DFT results

Calculations on monoclinic In2TeSe2 (C2/m, No. 12) with r2SCAN+rVV10 yield a band centre from the valence band top (filled shells, Te 5p) of -2.27 eV, an electrons per atom (filled shells, Se 4p) of 4.5 and a band centre from the valence band top (filled shells, Se 4p) of -2.68 eV.
With HSE06 with spin–orbit coupling, we obtain for the interface of ZnCdSe (Zn fraction 0.1875) with Zn0.5Mg0.5Se0.5Te0.5, (001) orientation, at the in-plane lattice constant of Zn0.125Cd0.875Se an electron barrier from the first layer into the second of 1.09 eV, a hole barrier from the first layer into the second of -0.220 eV, a calculated first layer's gap of 1.48 eV and a calculated second layer's gap of 2.35 eV.
Calculations on orthorhombic Al3Cu2NiZr2Hf (Amm2, No. 38) with r2SCAN yield a states at Fermi level with spin-orbit coupling of 0.45 per eV per atom and a cohesive energy with spin-orbit coupling of 5.04 eV/atom.
With r2SCAN, we obtain for orthorhombic Al3CuIr2Zr2Hf (Amm2, No. 38) a formation energy of -0.82 eV/atom.
Calculations on a Se antisite on the Cd site in trigonal Cd2SeS (P3m1, No. 156) (1b site (1/3, 2/3, 0.48)) with HSE06 yield a transition level above valence band (+2/+1) of 0.29 eV, a transition level below conduction band (+2/+1) of 1.44 eV, a transition level above valence band (+1/0) of 0.62 eV, a transition level below conduction band (+1/0) of 1.11 eV, a transition level above valence band (0/-2) of 1.63 eV and a transition level below conduction band (0/-2) of 0.11 eV.
Calculations on rhombohedral ThCaCl6 (R-3, No. 148) with r2SCAN+rVV10 yield a formation energy of -2.62 eV/atom.
Calculations on Na3Gd(CO3)3 (Ama2) with r2SCAN yield a shear modulus of 32.6 GPa, a Young's modulus of 84.5 GPa, a Poisson ratio of 0.29, a density of 3.51 g/cm³, a hydrostatic bulk modulus of 66.5 GPa and a universal anisotropy index of 0.50.
Calculations on a Zr antisite on the Cu site in orthorhombic ZrCuKS3 (Cmcm, No. 63) with r2SCAN with HSE06 band edges yield a unpaired electrons (charge +3) of 0.00, a unpaired electrons (charge +2) of 1 and a unpaired electrons (charge +1) of 0.00.
Calculations on rhombohedral magnesium orthotellurate (R-3, No. 148) with r2SCAN yield a density of 4.47 g/cm³, an energy above competing phases of -49 meV/atom and a cohesive energy of 4.78 eV/atom. In the lab, it shows a density of 4.45 g/cm³ (single crystal, X-ray density, X-ray diffraction).
Calculations on monoclinic UCa2K3O6 (C2/m, No. 12) with r2SCAN+U yield a vibrational free energy (50 K) of 49 meV/atom, a vibrational free energy (100 K) of 47 meV/atom, a vibrational free energy (200 K) of 35 meV/atom, a vibrational free energy (298 K) of 14 meV/atom, a vibrational free energy (600 K) of -90 meV/atom and a vibrational free energy (1000 K) of -286 meV/atom.
Calculations on Ba2Ti4O9F2 (C2/m) with r2SCAN yield an electron density of states mass of 5.8 m_e, an effective density of conduction states at 300 K of 3.5e+20 per cm³, a distance to the next conduction band of 0.20 eV, a hole mass of 6.2 m_e, a hole density of states mass of 12 m_e and an effective density of valence states at 300 K of 1.1e+21 per cm³.
With r2SCAN, we obtain for trigonal AgLiGeF6 (P-31c, No. 163) a magnetic moment of 0.00 μB/atom.
With r2SCAN, we obtain for hexagonal MgLa3Sb5 (P6_3/mcm, No. 193) a shear modulus of 20 GPa and a Young's modulus of 53 GPa.
With DD-PBE0, we obtain for trigonal PtNiCa2O6 (P-3m1, No. 164) a calculated smallest direct gap of 2.709 eV.
With r2SCAN+rVV10, we obtain for orthorhombic BiSn2Au (Cmcm, No. 63) a resistivity times mean free path along worst axis of 51.6 ×10⁻¹⁶ Ω m².
With r2SCAN, we obtain for tetragonal IrNi (P4/mmm, No. 123) a states at the Fermi level of 0.86 per eV per atom.
With HSE06, we obtain for monoclinic W3HgBi4O16 (Cc, No. 9) a calculated least direct gap of 3.43 eV.
Calculations on a neutral O self-interstitial in trigonal V2ZnO4 (P3m1, No. 156) (calculated in a cell of 42 atoms) with WC yield a density of states within about 0.4 eV of the Fermi level of 0.514 states/eV per atom, a spin polarisation near the Fermi level of 80.25 %, a net spin moment of the cell of 19.91 μB and a largest spin moment on one atom of 1.795 μB.
With r2SCAN, we obtain for Y4Rh (I41/amd) a magnetic moment of 0.19 μB/atom.
Calculations on PtSe2 (R-3m) (at 300 K) with r2SCAN+rVV10 yield a median free path (heat carriers) of 200 nm, a median speed (heat carriers) of 2.5 km/s and a median lifetime (heat carriers) of 55 ps.
With r2SCAN with spin–orbit coupling, we obtain for LiCu3MnSe4 (P-43m) an orbital moments (spins along a, Cu) of 0.009 μB, an orbital moments (spins along a, Mn) of 0.021 μB and an orbital moments (spins along a, Se) of 0.007 μB.
With PBEsol, we obtain for orthorhombic Ce2Si7(110) surface (Cmmm, No. 65) (5.7 Å thick film) a surface energy of 1.27 J/m2.
With r2SCAN, we obtain for ZnCr2Se4 (Fd-3m) (at 300 K) a cubic forces at classical thermal displacements percent of harmonic of 17, a four phonon percent of heat carrying phonons scattering of 5 and a tunnelling percent of conductivity of 2.
With r2SCAN, we obtain for L1₁-ordered CuPt a plasma energy of 7.2 eV, a root mean square Fermi speed of 0.85 ×10⁶ m/s, a coupling weighted logarithmic mean phonon energy of 15 meV, a coupling weighted root mean square phonon energy of 17 meV, a lambda times mean square phonon energy of 45 meV² and a phonon energy below which half of lambda lies of 16 meV.
With r2SCAN+rVV10, we obtain for triclinic C21H14BrFO2S (P-1, No. 2) a mean Bader basin volume (C) of 10.4 Å³, a mean Bader basin volume (H) of 6.6 Å³, a mean Bader basin volume (O) of 15.6 Å³, a mean Bader basin volume (S) of 14.6 Å³, a mean Bader basin volume (Br) of 36.9 Å³ and a mean Bader basin volume (F) of 15.6 Å³.
Calculations on hexagonal SnZrScC(11-20) surface (P-6m2, No. 187) (8.3 Å thick film) with LDA yield a work function of 3.61 eV.
With r2SCAN+rVV10, we obtain for orthorhombic NiGeS (Pca2_1, No. 29) a magnetic moment of 0.00 μB/atom.
Calculations on cubic Mg2Ge(110) on an orthorhombic Ba2ZnAs2(010) substrate with r2SCAN+rVV10 yield a work of separation of 0.65 J/m², a shortest distance across of 2.82 Å and an interface dipole of 1.70 eV.
With r2SCAN+rVV10, we obtain for tetragonal ZnCs3Cl5 (I4/mcm, No. 140) an isochoric specific heat at 298 K of 0.338 J/(g K).
With r2SCAN, we obtain for orthorhombic HgCa2 (Pnma, No. 62) a permittivity at 633 nm (ε1) of -9.9 and a permittivity at 633 nm (ε2) of 11.
With r2SCAN+rVV10 with HSE06 band edges, we obtain for cubic YSb(100) on top of hexagonal ZnO(10-10) (remark: this method failed a lab check: a barrier's change between two metals on one substrate) an electron barrier of 0.00 eV and a hole barrier of 2.52 eV.
Calculations on monoclinic Zr2Sc3N4 (C2/m, No. 12) with r2SCAN yield a nearest neighbours (Sc–N) of 2.20 Å and a nearest neighbours (Zr–N) of 2.22 Å.